Simulation summary

cubic GaMnNbRu (F-43m), -4.5% biaxial strain parallel to (001); PBEsol; density of states within about 0.2 eV of the Fermi level: 0.857 states/eV per atom; mean Fermi velocity: 2.239 10⁵ m/s; spin polarisation near the Fermi level: -67.80 %; largest spin moment on one atom: 0.876 μB; magnetocrystalline anisotropy (positive for an easy axis): 0.003 meV/atom; magnetocrystalline anisotropy per volume (positive for an easy axis): 0.035 MJ/m³
tetragonal Fe<sub>5</sub>IrSi<sub>2</sub> (P-4m2); OFR2; magnetic moment: 1.22 μB per atom
rhombohedral Cr<sub>3</sub>Na<sub>3</sub>Se<sub>8</sub>U (R-3m); r2SCAN; electron effective mass: 1.00 electron masses
monoclinic CdHK<sub>2</sub>Sb (P2<sub>1</sub>/m); r2SCAN+rVV10 shifted to the HSE06 gap; refractive index at long wavelengths: 2.57; electronic permittivity: 6.60; refractive index at 589 nm: 3.08; birefringence at long wavelengths: 0.413; birefringence at 589 nm: 0.826; onset of direct absorption at 1 per μm: 1.75 eV
tetragonal Cu<sub>3</sub>GaMn<sub>4</sub> (P4/mmm); r2SCAN; largest atomic moment: 3.80 μB; magnetisation: 0.00 T; size of the spin polarisation at Fermi level: 0.00 %; lead of parallel spins over the best other order: -32 meV per magnetic atom
Mg2CdTeSe2 (Cmc21); r2SCAN+rVV10; field gradient Vzz (Mg): 0.47 ×10²¹ V/m²; field gradient's asymmetry (Mg): 0.04; quadrupole coupling size (Mg): 2.26 MHz; highest NQR line (Mg): 0.678 MHz; field gradient Vzz (Cd): 1.00 ×10²¹ V/m²; field gradient's asymmetry (Cd): 0.91
cubic CoNiSnTi (F-43m); r2SCAN; formation energy: -0.35 eV per atom
La2Zn17 (R-3m); r2SCAN; product of λ and the phonons' mean square energy: 64.9 meV²; logarithmic mean energy of the phonons that couple in r2SCAN, with any correction for spin-orbit coupling: 13.7 meV
a-Co<sub>79</sub>B<sub>21</sub> (at.%); r2SCAN (remark: a learned potential made the glass); density: 8.355 g/cm³; mean coordination: 12.175; mean bond length: 2.396 Å; formation energy: 0.033 eV/atom
BaEuI2Br2 (P2/c); r2SCAN+rVV10; magnetisation: 0.34 T
Er4Sb3Se (I4/mmm); r2SCAN+rVV10; density: 8.54 g/cm³; energy above competing phases: 2 meV/atom; states at Fermi level: 0.22 per eV per atom
Al2S2Se (Imm2); r2SCAN; density: 2.867 g/cm³; mean distance to the nearest neighbour: 2.300 Å; lattice constant a: 3.694 Å; lattice constant b: 11.45 Å; lattice constant c: 5.398 Å; mean distance from the Al site to its 4 nearest neighbours: 2.302 Å
rhombohedral ordered In<sub>0.5</sub>Ga<sub>0.5</sub>F<sub>3</sub> (R-3); DD-r2SCANH; calculated band gap: 10.14 eV
rhombohedral Ce<sub>3</sub>Na<sub>4</sub>PaSe<sub>8</sub> (R-3m); r2SCAN+rVV10; volume: 27.1 Å³ per atom
Pb4S3Se (Pmmn), (010) surface, 9.0 Å film; MS0 (remark: doubtful: it includes the strain energy of another functional's geometry); surface energy: 0.25 J/m²
rhombohedral ordered Ga<sub>1.5</sub>Al<sub>0.5</sub>O<sub>3</sub> (R-3), n-type carriers; r2SCAN with spin–orbit coupling; Seebeck coefficient at 900 K (doping 1e+18 per cm³): -481 μV/K; Seebeck coefficient at 900 K (doping 1e+19 per cm³): -286 μV/K; Seebeck coefficient at 900 K (doping 1e+20 per cm³): -117 μV/K
Mg2In3Ga2 (P-1); r2SCAN; shear modulus: 16.1 GPa; Young's modulus: 43.6 GPa; Poisson ratio: 0.35; density: 5.61 g/cm³; hydrostatic bulk modulus: 48.1 GPa; universal anisotropy index: 1.6
trigonal Se<sub>2</sub>Te<sub>2</sub>TiZr (P3m1); HSE06; calculated band gap: 0.00 eV
tetragonal Ag<sub>2</sub>BaF<sub>8</sub> (I422); PBEsol; lowest optical phonon at the zone centre (negative if imaginary): 12.07 cm⁻¹; mean electronic relative permittivity: 2.592; long-wavelength refractive index (mean over directions): 1.610
orthorhombic La<sub>2</sub>S<sub>5</sub>Zr (Pnma), at 600 kelvin; r2SCAN; lattice thermal conductivity (a): 0.96 W/(m K); lattice thermal conductivity (b): 1.5 W/(m K); lattice thermal conductivity (c): 1.2 W/(m K)
IrO2 (P42/mnm); r2SCAN; colour CIELAB (L*): 45; colour CIELAB (a*): 15; colour CIELAB (b*): -2; colour CIELAB (C*): 15
interface between Mo (110) and KCl (001) (rock salt structure); r2SCAN+rVV10 (remark: this method failed a lab check: a work of adhesion's change between two substrates); work of separation: 0.45 J/m²; work of adhesion (at most twice the metal's surface energy): 0.45 J/m²; contact angle: 150 degrees
tetragonal Fr<sub>3</sub>PaTe<sub>8</sub> (I-42m); r2SCAN+rVV10; energy above hull: 3 meV/atom; density: 5.87 g/cm³; formation energy with spin-orbit coupling: -0.851 eV/atom
monoclinic Ag<sub>2</sub>La<sub>8</sub>Ni (C2/m); r2SCAN; field gradient Vzz (Ni): 1.20 ×10²¹ V/m²; field gradient's asymmetry (Ni): 0.46; quadrupole coupling size (Ni): 4.68 MHz; highest NQR line (Ni): 2.42 MHz; field gradient Vzz (Ag): 7.99 ×10²¹ V/m²; field gradient's asymmetry (Ag): 0.39
monoclinic ClO<sub>4</sub>PbRe (C2/m); r2SCAN+rVV10; energy above hull: 54 meV/atom; cohesive energy: 5.05 eV/atom; density: 5.60 g/cm³; formation energy with spin-orbit coupling: -1.593 eV/atom
tetragonal Al<sub>2</sub>GaInN<sub>4</sub> (P-42m), +2.4% biaxial strain parallel to (110); r2SCAN; volume: 12.3 Å³ per atom
C20H6F10N2 (P-1); r2SCAN+rVV10; energy above hull: 364 meV/atom; cohesive energy: 5.36 eV/atom; density: 1.94 g/cm³
rhombohedral F<sub>3</sub>O<sub>3</sub>Ta<sub>2</sub> (R-3m), wavelength: 633, thickness: 10; r2SCAN, from the optical spectrum; plasma energy of the free electrons: 3.54 eV
monoclinic AgAuSe (C2/m); r2SCAN; formation energy: -0.12 eV per atom
film of LiO (10-12) on InGaSb<sub>2</sub> (112) [zincblende (110)]; r2SCAN+rVV10 with HSE06 band edges; valence offset (film less substrate): -2.44 eV; conduction offset (film less substrate): 1.81 eV
monoclinic O<sub>3</sub>SiV (C2/c), face: (1 0 1); r2SCAN+U; mean surface energy of the equilibrium shape: 1.39 J/m²; share of the equilibrium shape on its main form of face: 35 %; flatness of the equilibrium shape: 1.09; elongation of the equilibrium shape: 1.377; formation energy of a 5 nm particle: -2.620 eV per atom
monoclinic InSn<sub>2</sub>Sr<sub>2</sub> (C2/m); r2SCAN; interband ε2 (3 eV): 15; interband ε2 (5 eV): 5.0